DFT results

Calculations on Zr₃Co₆Si₅ [Pmmn, no. 59] with DFT-r2SCAN yield a volume of the unit cell (Z = 2) of 371.0 Å³ and a volume per atom of 13.25 Å³.

Calculations on Ag₂IrO₅ [C2/c, no. 15] with DFT-r2SCAN yield a unit cell volume of 388.2 Å³, a number of formula units Z of 4 and a volume per atom of 12.13 Å³.

With DFT-PBE, we obtain for InGaPAs [R3m, no. 160] a unit-cell volume (hexagonal axes) of 301.1 Å³ and a number of formula units Z of 3.

Calculations on Al₈Si [I4/mmm, no. 139] with PET-MAD-S 1.6 (machine-learned potential) yield a cell volume V of 282.3 Å³ and a number of atoms in the cell of 18.

Calculations on beta′-AgZn with DFT-PBEsol yield a unit cell volume of 30.37 Å³, a number of atoms in the cell of 2 and a volume per atom of 15.19 Å³.

Calculations on Ni₂Sb₂Te₅ [C2/m, no. 12] with r2SCAN+rVV10 yield a conventional cell volume of 1833 Å³ and a number of formula units Z of 8.

With r2SCAN+rVV10, we obtain for LaScSe3 [Pnma] a unit cell volume (Z = 4) of 512.8 Å³.

With r2SCAN+U, we obtain for Ca₇Mn₈BTe₈O₄₈ [P1, no. 1] a unit-cell volume of 895.7 Å³, a number of atoms in the cell of 72 and a volume per atom of 12.44 Å³.

With DFT-r2SCAN, we obtain for Ca₆Mg₇Pt₁₆ [Fm3̄m, no. 225] a unit cell volume (Z = 4) of 2126 Å³.

Calculations on LaBS₃ [Pna2₁, no. 33] with DFT-PBE yield a volume of the conventional unit cell of 428.8 Å³, a number of atoms in the cell of 20 and a volume per atom of 21.44 Å³.

Calculations on InAsSe [Pm] with r2SCAN+rVV10 yield a cell volume of 182.6 Å³ and a number of atoms in the cell of 6.

With DFT-r2SCAN, we obtain for Li₂CaY₃S₆ [C2/m, no. 12] a unit-cell volume of 504.7 Å³ and a number of atoms in the cell of 24.

Calculations on Ru₈Si [I4/mmm, no. 139] with GFN1-xTB (tight binding) yield a volume of the conventional unit cell of 256.2 Å³ and a number of formula units Z of 2.

With r2SCAN+rVV10, we obtain for Mn₅Ge₃O₁₂ [R3, no. 146] a cell volume (hexagonal axes) of 613.2 Å³ and a number of atoms in the cell of 60.

Calculations on NiAl₂ [Fm3̄m, no. 225] with SevenNet-0 (machine-learned potential) yield a unit cell volume of 178.3 Å³ and a number of formula units Z of 4.

Calculations on Mg₅Pd₆Ga [Immm, no. 71] with DFT-r2SCAN yield a volume of the unit cell of 370.6 Å³, a number of formula units Z of 2 and a volume per atom of 15.44 Å³.

With PBE+D3(BJ), we obtain for CaCdCl₄ [C2/m, no. 12] a volume of the unit cell (Z = 2) of 314.9 Å³.

With PET-OMat-S (machine-learned potential), we obtain for PbCdSnTe₃ [Imm2, no. 44] a unit cell volume (Z = 2) of 389.7 Å³.

With DFT-r2SCAN, we obtain for ScTiRuIr [F-43m] a volume of the unit cell of 246.9 Å³ and a number of atoms in the cell of 16.

With DFT-HSE06, we obtain for CaB2O4 [I4/m] a conventional cell volume of 139.2 Å³ and a number of formula units Z of 2.

Calculations on ordered Mg₀.₅Hg₀.₅S [Pmc2₁, no. 26] with DFT-r2SCAN yield a cell volume V (8 atoms) of 194.2 Å³.

Calculations on CoAsTe [Pmn21] with DFT-r2SCAN yield a unit-cell volume (Z = 2) of 110.3 Å³.

With DFT-r2SCAN, we obtain for Sc₅AgHg₂ [I4/mcm, no. 140] a volume of the unit cell (32 atoms) of 698.6 Å³.

With DFT-r2SCAN, we obtain for PdSn₄ [P4/nbm, no. 125] a cell volume of 243.4 Å³, a number of atoms in the cell of 10 and a volume per atom of 24.34 Å³.